compound, symmetry, case, theory, remark, result
iron arsenide, P63/mmc, -, r2SCAN + SOC, -, magnetocrystalline energy 0.28 meV per magnetic atom
MgB2F8, C2/m, "ultrathin sheet, number of layers: 2", r2SCAN+D3(BJ), doubtful, cleavage energy Ecl 0.3 J/m^2
Ba2P7Cl, P21/m, conduction-band electrons, r2SCAN + SOC, -, maximum PF/τ at 300 K 6.7 ×10¹⁰ W/(m K² s); maximum PF/τ at 600 K 18 ×10¹⁰ W/(m K² s); maximum PF/τ at 900 K 27 ×10¹⁰ W/(m K² s)
non-crystalline Ga12Ge11As28Se49 (at.%), -, -, r2SCAN+rVV10, a learned potential made the glass; this method failed its lab check; its conductivities tend to be low, Allen–Feldman thermal conductivity κAF at 300 K 0.180 W m⁻¹ K⁻¹; thermal diffusivity coefficient at 300 K 0.125 mm²/s
ScNbW4, F-43m, -, r2SCAN, -, elastic constant C11 332 GPa; elastic constant C12 171 GPa; elastic constant C44 110 GPa
ZrGeTeSe3, Cmc21, free holes, r2SCAN + SOC, "The undoped crystal's own electrons and holes change the coefficient by 10 μV/K or more up to 10¹⁸ per cm³ at 600 K and up to 10¹⁹ at 900 K, and the second set's often at heavier doping and lower temperature too. Those values hang on the gap, and on giving electrons and holes the same relaxation time. r2SCAN usually makes a gap too narrow. HSE06 gives these bands a gap of 0.86 eV", maximum PF/τ at 300 K 3.3 ×10¹⁰ W/(m K² s); maximum PF/τ at 600 K 8.6 ×10¹⁰ W/(m K² s); maximum PF/τ at 900 K 15 ×10¹⁰ W/(m K² s)
Na2AgCuTe2, P-6m2, -, PBEsol+D3(BJ)+SOC, doubtful: the gap is so narrow that the bands may be crossed or inverted, calculated min. direct gap 0.037 eV
Pd7Se2, P21/c, at T = 300 K, r2SCAN, -, median phonon mean free path for heat conduction 3.9 nm; median speed of heat-carrying phonons 1.5 km s⁻¹; median relaxation time of heat-carrying phonons 2.0 ps
Sc4MgC2S, P-6m2, -, r2SCAN, -, unscreened Drude ħω_p 3.12 eV; minimum unscreened plasma energy over polarizations 0.64 eV; lowest plasmon energy ħω_pl 12.80 eV; solar absorptivity of the opaque material 58 %; luminous transmittance of a 10 nm thick film 36 %; width of the energy range where the principal components of Re ε differ in sign 0.19 eV
Pd6AlSb, Amm2, -, r2SCAN, -, electronic density of states near the Fermi level (within about 0.4 eV) 0.432 states/eV per atom
Cs2Ce2Se3S, P3m1, -, r2SCAN+rVV10, -, heat of formation -2.0 eV atom⁻¹
MnPd7As2Te2, I4/mmm, -, r2SCAN, -, main component Vzz of the EFG tensor at As -8.36 ×10²¹ V/m²; asymmetry parameter of the electric field gradient at As 0.00; absolute value of eQV_zz/h at the arsenic nucleus 62.9 MHz; position of the highest-frequency peak in the arsenic NQR spectrum 31.4 MHz; main component Vzz of the EFG tensor at Te -14.3 ×10²¹ V/m²; asymmetry parameter of the electric field gradient at Te 0.00